DFT results

With DFT (r2SCAN), we obtain for the Hf–C complex (Hf_Si–C_O) in quartz (silicon dioxide) (P3221, no. 154) (remark: C_O–Hf_Si(+2) may not be converged; the host may rearrange around C_O–Hf_Si(+2)) a complex binding energy ((C_O–Hf_Si) (q = +2) formed from C_O (q = +2) + Hf_Si (q = 0), isolated defects minus complex) of 1.15 eV.
With r2SCAN with HSE06 band edges, we obtain for O-site F in Ba3Lu4O9 (R32, no. 155) (site 18f at 0.01 0.46 0.44, in the growth that favours it most) (remark: further charges may be stable; The perfect crystal gains by a distortion that a defect or a carrier set off in another calculation, so it is probably unstable at 0 K, and these numbers are for the undistorted form) a defect formation energy E^f for a mid-gap Fermi level of -0.69 eV.
Calculations on the (103) surface of BaMn2Ge2 (I4/mmm) with DFT (r2SCAN) yield a work function Φ of 3.38 eV.
With DFT (r2SCAN), we obtain for AgAlHg2S4 (I-42m, no. 121) (remark: signs depend on the cell's orientation) a Pockels tensor component r41 (electronic part) of 3.18 pm/V and a Pockels tensor component r63 (electronic part) of 3.11 pm/V.